When SbAuPdSn (space group P3m1) is calculated with r²SCAN, the volume of the conventional unit cell is 87.37 Å³ and the number of formula units Z is 1.
We ran PBEsol on W2Si (space group P-31m) and found that its unit cell volume (9 atoms) is 157.4 Å³.
We ran r2SCAN+U on CoTiF8 (space group Cm) and found that its volume of the unit cell is 515.6 Å³ and its number of formula units Z is 4.
When Be4Si3CN8 (space group C2) is calculated with PBEsol, the cell volume V (32 atoms) is 258.4 Å³ and the volume per atom is 8.073 Å³.
We ran r²SCAN on HfZrPt2Ga4 (space group Amm2) and found that its volume of the conventional unit cell (16 atoms) is 266.8 Å³.
When V2PdAuS4 (space group P312) is calculated with CHGNet 0.3.0 (machine-learned potential), the unit cell volume (24 atoms) is 396.1 Å³.
We ran HSE06+D3 on zinc-blende beryllium monosulfide (space group F-43m) and found that its conventional cell volume (Z = 4) is 110.5 Å³.
We ran PBE+D3(BJ) on Ga2SeS (space group R3m) and found that its unit cell volume (hexagonal axes) is 277.4 Å³ and its number of atoms in the cell is 12.